LDA run on theta-Al2O3 (C2/m), H substituting for O (site 1 of 3), 4.17% H finished: net spin magnetisation per cell = 1 μ_B, maximum spin magnetic moment on a single atom = 0.613 μ_B
r2SCAN+rVV10 run on Li2HfI6 (R-3) finished: average Bader charge of Li = 0.90 e, average Bader charge of Hf = 2.10 e, average Bader charge of I = -0.65 e